Q: What does DD-r2SCANH with spin-orbit coupling give for rhombohedral Zn(NO3)2 in R3?
A: The excess of the least direct gap over the band gap by DD-r2SCANH is 0.19 eV.

Q: What does DD-r2SCANH with spin-orbit coupling give for monoclinic Rb3ZnP2H in Cm?
A: The excess of the least direct gap over the band gap by DD-r2SCANH is 0.45 eV.

Q: What does DD-r2SCANH with spin-orbit coupling give for Ba2BiSbO6 in R-3?
A: The excess of the least direct gap over the band gap by DD-r2SCANH is 1.12 eV.

Task: estimate the DD-r2SCANH with spin-orbit coupling result for tetragonal PbSeO4 in I4_1/a.
Answer: excess of the least direct gap over the band gap by DD-r2SCANH 0.18 eV

Task: estimate the DD-r2SCANH with spin-orbit coupling result for monoclinic Hg2WO4 in C2/c.
Answer: excess of the least direct gap over the band gap by DD-r2SCANH 0.14 eV

Q: What does DD-r2SCANH with spin-orbit coupling give for tetragonal SrTa2O6 in P4/mmm?
A: The excess of the least direct gap over the band gap by DD-r2SCANH is 0.52 eV.

Task: estimate the DD-r2SCANH with spin-orbit coupling result for monoclinic KI5O12 in C2.
Answer: excess of the least direct gap over the band gap by DD-r2SCANH 0.03 eV

Task: estimate the DD-r2SCANH with spin-orbit coupling result for BaScO2(OH) in Pmc21.
Answer: excess of the least direct gap over the band gap by DD-r2SCANH 0.25 eV

Q: What does DD-r2SCANH with spin-orbit coupling give for orthorhombic SrBeF4 in Pnma?
A: The excess of the least direct gap over the band gap by DD-r2SCANH is 0.00 eV.

Q: What does DD-r2SCANH with spin-orbit coupling give for CsScSiO4 in F-43m?
A: The excess of the least direct gap over the band gap by DD-r2SCANH is 0.00 eV.

Task: estimate the DD-r2SCANH with spin-orbit coupling result for IrSbTe in P213.
Answer: excess of the least direct gap over the band gap by DD-r2SCANH 0.33 eV

Task: estimate the DD-r2SCANH with spin-orbit coupling result for orthorhombic Li3TaS4 in Pmn2_1.
Answer: excess of the least direct gap over the band gap by DD-r2SCANH 0.05 eV

Q: What does DD-r2SCANH with spin-orbit coupling give for orthorhombic TlF in Pmmn?
A: The excess of the least direct gap over the band gap by DD-r2SCANH is 1.26 eV.

Task: estimate the DD-r2SCANH with spin-orbit coupling result for tetragonal ZnP4 in P4_12_12.
Answer: excess of the least direct gap over the band gap by DD-r2SCANH 0.04 eV

Q: What does DD-r2SCANH with spin-orbit coupling give for triclinic TaS2Cl2 in P-1?
A: The excess of the least direct gap over the band gap by DD-r2SCANH is 0.09 eV.

Task: estimate the DD-r2SCANH result for monoclinic (HF)(NF3) in P2_1.
Answer: excess of the least direct gap over the band gap by DD-r2SCANH 0.05 eV

Q: What does DD-r2SCANH with spin-orbit coupling give for chalcopyrite AgAlTe2?
A: The excess of the least direct gap over the band gap by DD-r2SCANH is 0.00 eV.

Q: What does DD-r2SCANH with spin-orbit coupling give for orthorhombic Cs2SnI2Br4 in Imm2?
A: The excess of the least direct gap over the band gap by DD-r2SCANH is 0.00 eV.

Task: estimate the DD-r2SCANH with spin-orbit coupling result for K2AuNbO4 in Amm2.
Answer: excess of the least direct gap over the band gap by DD-r2SCANH 0.26 eV

Task: estimate the DD-r2SCANH with spin-orbit coupling result for monoclinic NaZn(CO3)(OH) in Pc.
Answer: excess of the least direct gap over the band gap by DD-r2SCANH 0.00 eV

Q: What does DD-r2SCANH with spin-orbit coupling give for PbFCl-type YSF?
A: The excess of the least direct gap over the band gap by DD-r2SCANH is 0.00 eV.

Task: estimate the DD-r2SCANH result for β-NaBH4 in P4_2/nmc.
Answer: excess of the least direct gap over the band gap by DD-r2SCANH 0.06 eV

Task: estimate the DD-r2SCANH with spin-orbit coupling result for KYO2 in R-3m.
Answer: excess of the least direct gap over the band gap by DD-r2SCANH 0.20 eV

Task: estimate the DD-r2SCANH with spin-orbit coupling result for cation-ordered orthorhombic ZnTiN2.
Answer: excess of the least direct gap over the band gap by DD-r2SCANH 0.42 eV